Within r²SCAN, C2 N2 Ta1 Zr3 (space group R-3m, no. 166) is found to have a K_0 of 271 GPa.

Within r²SCAN, Bi1 Na1 S4 Si1 (space group P2_1/c, no. 14) is found to have a calculated minimum direct band gap with spin-orbit coupling of 1.99 eV.

Within r2SCAN with spin–orbit coupling, holes in B20 CoSi (space group P2_13, no. 198) (remark: The undoped crystal's own electrons and holes change the coefficient by 10 μV/K or more up to 10²¹ per cm³ at 300 K, up to 10²¹ at 600 K and up to 10²¹ at 900 K, and the second set's often at heavier doping and lower temperature too. Those values, of which some even have their sign reversed, hang on the overlap, and on giving electrons and holes the same relaxation time. HSE06 gives these bands no gap) is found to have a (PF/τ)_max (300 K) of 11 ×10¹⁰ W/(m K² s), a (PF/τ)_max (600 K) of 10 ×10¹⁰ W/(m K² s) and a (PF/τ)_max (900 K) of 0.85 ×10¹⁰ W/(m K² s).

Nitrogen at the oxygen position in LiNbO3-type ZnGeO3 was studied in r2SCAN with HSE06 band edges, where its number of unpaired spins in charge state +1 equals 2, its number of unpaired spins in charge state 0 equals 1 and its number of unpaired spins in charge state -1 equals 0.00.

A magnesium-on-gallium antisite in Ag1 Ga1 Mg1 Se3 (space group Cm, no. 8) (optimal growth conditions for forming the defect) was studied in r2SCAN+rVV10 with HSE06 band edges (remark: further charges may be stable), where its charge-state 0 formation energy (E_F at the VB maximum) equals 0.43 eV and its charge-state -1 formation energy (E_F at the VB maximum) equals 0.80 eV.

As2 Ca2 Rh1 (space group C2/m, no. 12) was studied in r²SCAN, where its formation energy from the elements equals -1.06 eV per atom.

Within r²SCAN, SrTiGe2O7 (space group C2) (at 600 K) is found to have a cutoff frequency for 50% of the phonon heat transport in 100 nm grains of 93 cm⁻¹ and a cutoff frequency for 90% of the phonon heat transport in 100 nm grains of 343 cm⁻¹.

Within r²SCAN, Ga1 Ni1 Y2 (space group P4/mmm, no. 123) is found to have a cell volume per atom of 21.0 Å^3/atom.